1. BaF<sub>2</sub> (111) [Fm-3m]/KLaO<sub>2</sub> (10-14) [R-3m], coincidence cell 2: r2SCAN+rVV10 ideal work of separation 0.529 J/m^2, shortest nearest-neighbor distance across the interface 2.57 Å, interface dipole 0.496 eV
2. amorphous Zr<sub>0.57</sub>Ti<sub>0.22</sub>Y<sub>0.21</sub>O<sub>1.9</sub>: r2SCAN+rVV10 (remark: a learned potential made the glass) high-frequency dielectric constant ε<sub>∞</sub> 4.77, static relative permittivity 24.8